Computed values

YNiPtGa in P6$_3$mc by r²SCAN => principal EFG component V$_{zz}$ at the Y site -6.18 ×10²¹ V/m², EFG asymmetry parameter η at the Y site 0.00, principal EFG component V$_{zz}$ at the Ni site -1.20 ×10²¹ V/m², EFG asymmetry parameter η at the Ni site 0.00, size of the Ni NMR quadrupolar coupling C$_Q$ 4.70 MHz, highest nuclear quadrupole resonance frequency of nickel 2.35 MHz
ZrAgAu in P2$_1$/m by r²SCAN => principal EFG component V$_{zz}$ at the Zr site 2.81 ×10²¹ V/m², EFG asymmetry parameter η at the Zr site 0.47, size of the Zr NMR quadrupolar coupling C$_Q$ 12.0 MHz, highest nuclear quadrupole resonance frequency of zirconium 3.46 MHz
V5Zn in C2/m by r²SCAN => principal EFG component V$_{zz}$ at the Zn site 0.80 ×10²¹ V/m², EFG asymmetry parameter η at the Zn site 0.89, size of the Zn NMR quadrupolar coupling C$_Q$ 2.36 MHz, highest nuclear quadrupole resonance frequency of zinc 0.636 MHz
barium carbodiimide in P3$_1$21 by r²SCAN => principal EFG component V$_{zz}$ at the Ba site 4.04 ×10²¹ V/m², EFG asymmetry parameter η at the Ba site 0.35, size of the Ba NMR quadrupolar coupling C$_Q$ 23.1 MHz, highest nuclear quadrupole resonance frequency of barium 11.8 MHz, principal EFG component V$_{zz}$ at the C site -4.13 ×10²¹ V/m², EFG asymmetry parameter η at the C site 0.03
CeGaSn$_2$Cl$_8$ in P-1 by r2SCAN+U => principal EFG component V$_{zz}$ at the Ga site 1.13 ×10²¹ V/m², EFG asymmetry parameter η at the Ga site 1, size of the Ga NMR quadrupolar coupling C$_Q$ 4.66 MHz, highest nuclear quadrupole resonance frequency of gallium 2.69 MHz, principal EFG component V$_{zz}$ at the Sn site -13.0 ×10²¹ V/m², EFG asymmetry parameter η at the Sn site 0.19
BiTi2TaO8 in C2/m by r²SCAN => principal EFG component V$_{zz}$ at the Bi site -14.0 ×10²¹ V/m², EFG asymmetry parameter η at the Bi site 0.04, size of the Bi NMR quadrupolar coupling C$_Q$ 143 MHz, highest nuclear quadrupole resonance frequency of bismuth 23.8 MHz, principal EFG component V$_{zz}$ at the Ti site 6.93 ×10²¹ V/m², EFG asymmetry parameter η at the Ti site 0.22
CdInSnBr5 in C2/c by r2SCAN+rVV10 => principal EFG component V$_{zz}$ at the Sn site -5.99 ×10²¹ V/m², EFG asymmetry parameter η at the Sn site 0.08
BaV$_8$O$_{21}$ in P-1 by r²SCAN => principal EFG component V$_{zz}$ at the Ba site -8.44 ×10²¹ V/m², EFG asymmetry parameter η at the Ba site 0.87, size of the Ba NMR quadrupolar coupling C$_Q$ 48.2 MHz, highest nuclear quadrupole resonance frequency of barium 27.0 MHz
C$_9$H$_{17}$NO$_3$ in P2$_1$ by r2SCAN+rVV10 => principal EFG component V$_{zz}$ at the N site -6.42 ×10²¹ V/m², EFG asymmetry parameter η at the N site 0.31, size of the N NMR quadrupolar coupling C$_Q$ 3.17 MHz, highest nuclear quadrupole resonance frequency of nitrogen 2.63 MHz
Ba$_4$B$_{11}$O$_{20}$F in Cmc2$_1$ by r²SCAN => principal EFG component V$_{zz}$ at the F site -0.50 ×10²¹ V/m², EFG asymmetry parameter η at the F site 0.94
CoNi5Rh4 in C2/m by r²SCAN => principal EFG component V$_{zz}$ at the Co site 1.98 ×10²¹ V/m², EFG asymmetry parameter η at the Co site 0.08, size of the Co NMR quadrupolar coupling C$_Q$ 20.1 MHz, highest nuclear quadrupole resonance frequency of cobalt 4.30 MHz
B4TeO8 in C2/c by r²SCAN => principal EFG component V$_{zz}$ at the Te site -45.6 ×10²¹ V/m², EFG asymmetry parameter η at the Te site 0.89
Ba$_6$Ir$_2$Au in P-31m by r²SCAN => principal EFG component V$_{zz}$ at the Ba site 5.72 ×10²¹ V/m², EFG asymmetry parameter η at the Ba site 0.92, size of the Ba NMR quadrupolar coupling C$_Q$ 32.7 MHz, highest nuclear quadrupole resonance frequency of barium 18.5 MHz
La4InAl3 in R-3m by r²SCAN => principal EFG component V$_{zz}$ at the In site -0.48 ×10²¹ V/m², EFG asymmetry parameter η at the In site 0.00, size of the In NMR quadrupolar coupling C$_Q$ 9.05 MHz, highest nuclear quadrupole resonance frequency of indium 1.51 MHz
Al$_2$BiSb in I-42d by r2SCAN+rVV10 => principal EFG component V$_{zz}$ at the Al site 0.32 ×10²¹ V/m², EFG asymmetry parameter η at the Al site 1, size of the Al NMR quadrupolar coupling C$_Q$ 1.13 MHz, highest nuclear quadrupole resonance frequency of aluminum 0.299 MHz, principal EFG component V$_{zz}$ at the Bi site -0.42 ×10²¹ V/m², EFG asymmetry parameter η at the Bi site 0.00
Y3CuSn3 in C2/m by r²SCAN => principal EFG component V$_{zz}$ at the Cu site 1.16 ×10²¹ V/m², EFG asymmetry parameter η at the Cu site 0.19, size of the Cu NMR quadrupolar coupling C$_Q$ 6.19 MHz, highest nuclear quadrupole resonance frequency of copper 3.11 MHz